| Formula | Symmetry | Method | Result |
|---|---|---|---|
| SnCSi2O8 | P3m1 | PBEsol | cell volume V (12 atoms) 209.7 Å³; volume per atom 17.48 Å³ |
| SnCdCu2Te4 | I-42m | PET-MAD-S 1.6 (machine-learned potential) | cell volume V (Z = 2) 485.4 Å³; volume per atom 30.34 Å³ |